Simulation summary

- BiLaLiH (P4/nmm): r2SCAN with spin–orbit coupling valence spin splitting 0.00 meV, valence spin splitting coefficient α 0.00 eV Å, conduction spin splitting 0.00 meV, conduction spin splitting coefficient α 0.00 eV Å
- AuBiRbCl6 (C2): r2SCAN+rVV10 mean electron mass 12.00 m_e
- beta-beryllium monoxide: r²SCAN onset of strong absorption (10 per μm) 8.803 eV, reflectance at 589 nm 6.267 %, refractive index at 589 nm 1.668, extinction coefficient at 589 nm 0.000, refractive index at 193 nm 1.795, extinction coefficient at 193 nm 0.000; vs experiment: BeO (hexagonal, P63mc): refractive index 1.72 (at 589 nm)
- Mn3Cs2Se4 (Ibam), T/K = 300: r2SCAN+rVV10 frequency below which heat is carried in 100 nm grains (50%) 42 cm-1, frequency below which heat is carried in 100 nm grains (90%) 120 cm-1
- ZrHf3O8 (P-1), Al replacing Hf (Al_Hf), crystallographic site 2i, (x, y, z) = (0.22, 0.21, 0.98): r2SCAN with HSE06 band edges unpaired electrons (charge +1) 0.00, unpaired electrons (charge 0) 1, unpaired electrons (charge -1) 0.00
- AuY2Ge (Amm2): r²SCAN reflectance (450 nm) 49 %, reflectance (550 nm) 47 %, reflectance (633 nm) 51 %, reflectance (650 nm) 50 %
- SnMgSb2O8 (C2/m): HSE theoretical smallest direct gap 2.516 eV
- CaSn2O6H6 (R-3): HSE complexity factor of the holes in HSE06 0.9, hole mass in HSE06, in the lightest direction 0.89 mₑ, hole mass in HSE06, in the heaviest direction 0.92 mₑ, least vertical distance from the holes' band to the next, near its edge, in HSE06 2.05 eV, assured complexity factor of the holes in HSE06 0.9, assured density-of-states mass of the holes in HSE06 0.88 mₑ
- GdSbTe3 (R3m): r2SCAN+rVV10 energy above hull 36 meV/atom, cohesive energy 3.77 eV/atom, density 6.52 g/cm³, formation energy with spin-orbit coupling -0.845 eV/atom
- ZrKCsSe3 (C2/c): r2SCAN+rVV10 field gradient Vzz (Cs) -4.47 ×10²¹ V/m², field gradient's asymmetry (Cs) 0.18, quadrupole coupling size (Cs) 0.371 MHz, highest NQR line (Cs) 0.079 MHz, field gradient Vzz (K) 1.13 ×10²¹ V/m², field gradient's asymmetry (K) 0.76
- PbCdSnTe3 (Imm2): GGA-PBEsol energy of formation -0.30 eV/atom
- C14H12N2O6Zn (C2/c): r2SCAN+rVV10 bulk modulus 29 GPa
- Na(110) on BaO-terminated cubic perovskite-type BaTiO3(001): r2SCAN+rVV10 (remark: this method failed a lab check: a work of adhesion's change between two substrates) work of separation 0.35 J/m², work of adhesion (at most twice the metal's surface energy) 0.35 J/m², contact angle 70 degrees
- Sn4SbTe5 (I4/m): r2SCAN+rVV10 interband ε2 (0.5 eV) 33, interband ε2 (0.75 eV) 65, interband ε2 (1 eV) 48, interband ε2 (1.25 eV) 56, interband ε2 (1.5 eV) 81, interband ε2 (2 eV) 30
- Au2La6PN (P21/c): r2SCAN+rVV10 field gradient Vzz (P) -0.46 ×10²¹ V/m², field gradient's asymmetry (P) 0.87, field gradient Vzz (N) 1.13 ×10²¹ V/m², field gradient's asymmetry (N) 0.49, quadrupole coupling size (N) 0.560 MHz, highest NQR line (N) 0.488 MHz
- Cd2BeO3 (Imm2): SCAN+rVV10 (remark: doubtful) hole mass (harmonic mean over directions) 0.498 m_e
- chromium dichloride (CrCl2) (Pnnm), (010) surface, Cl-terminated, with Cr beneath, from the bulk band edges: r2SCAN+U surface ionization energy 6.23 eV
- TiSe (Pnma): HSE theoretical band gap 0.00 eV
- rubidium platinocyanide (Rb2Pt(CN)4) (Imma), Ba replacing Rb (Ba_Rb), position 4e, fractional coordinates 0, 0.25, 0.72, with the crystal's decomposition phases as atomic reservoirs: r2SCAN with HSE06 band edges (remark: further charges may be stable) formation energy with Fermi level at valence band top (charge +1) -2.16 eV
- Ti2AlN(0001) grown on Pd2Ge(11-21): r2SCAN+rVV10 work of separation 4.33 J/m², shortest distance across 2.50 Å, contact potential -0.05 eV
- InIrSr (Pnma): r²SCAN permittivity at 633 nm (ε1) -2.2, permittivity at 633 nm (ε2) 23
- In6Ag3Sr2 (P-62m): r²SCAN mean Bader charge (Sr) 1.42 e, mean Bader charge (Ag) -0.76 e, mean Bader charge (In) -0.09 e
- AlGaAg2S4 (I-4): r²SCAN strongest Raman line 291 cm-1, strongest Raman line percent of area 52, strongest Raman line efficiency 1200 ×10⁻⁹ per cm per sr, total Raman efficiency 2300 ×10⁻⁹ per cm per sr, mean electronic permittivity 5.72
- InPtMgCa (Cmc21): r²SCAN reflectance (450 nm) 50 %, reflectance (550 nm) 48 %, reflectance (633 nm) 63 %, reflectance (650 nm) 64 %